Ir2O7Sr2 (space group Imma)
functional: DFT-r2SCAN
volume magnetization μ0M: 0.086 T
spin polarization P at the Fermi energy: -57 %